| Crystal | Space group | Case | Functional | Remark | Result |
|---|---|---|---|---|---|
| Pt3Ga2GeSi3 | Imm2 | - | r2SCAN meta-GGA | - | calculated bandgap 0.00 eV |
| In2AsP | I-42d, tetragonal | H interstitial defect | HSE06 hybrid DFT | - | (+/0) donor level above the valence band 0.91 eV; (+/0) donor level below the conduction band 0.00 eV |
| film of MgI2(01-11) (P-3m1) on CsPbBr3(010) (Pnma) | - | - | r2SCAN+rVV10 | - | interface separation energy 0.377 J/m²; minimum atom–atom distance between film and substrate 2.70 angstrom; interface dipole barrier 0.466 eV |
| BiTi4N2S | P-6m2, hexagonal | - | r2SCAN meta-GGA | - | CIE L* 78; redness (a*) 3; CIE b* 1; C* value in CIELAB color space 3 |
| Mg8Rh2Pt | C2/m | - | r2SCAN meta-GGA | - | density of states at the Fermi energy including spin-orbit interaction 0.33 per eV per atom; cohesive energy with SOC 3.09 eV atom⁻¹ |
| Ag2Bi2O2SeS | P4mm, tetragonal | conduction-band electrons | r2SCAN+SOC | The undoped crystal's own electrons and holes change the coefficient by 10 μV/K or more up to 10¹⁸ per cm³ at 600 K and up to 10¹⁹ at 900 K, and the second set's often at heavier doping and lower temperature too. Those values hang on the gap, and on giving electrons and holes the same relaxation time. r2SCAN usually makes a gap too narrow. HSE06 gives these bands a gap of 0.92 eV | peak thermoelectric power factor per relaxation time at 300 K 2.4 ×10¹⁰ W/(m K² s); peak thermoelectric power factor per relaxation time at 600 K 7.5 ×10¹⁰ W/(m K² s); peak thermoelectric power factor per relaxation time at 900 K 15 ×10¹⁰ W/(m K² s) |
| Ca2MoO4 | I4/mmm, tetragonal | - | PET-MAD-S 1.6 (machine-learned potential) | - | bulk modulus 153 GPa |
| Cs2Mn3Te4 | Ibam | - | r2SCAN+rVV10 | - | conduction-band density-of-states effective mass 3.8 m₀; conduction band effective density of states Nc at 300 K 1.9e+20 per cm³; spacing of the two lowest conduction bands in the spin channel of the CBM 0.01 eV; mh 2.9 m₀; effective hole mass for density of states calculations 4.4 m₀; Nv at 300 K 2.3e+20 per cm³ |